Calculated properties

formula & symmetry & case & functional & electronic heat capacity coefficient γ [mJ/(mol K²)] \\
\hline
CrTa$_{3}$Zr$_{2}$ & R$\bar{3}$m, No. 166 & -1.2% uniaxial strain along [1-100] & PBEsol+DMFT & 27.504 \\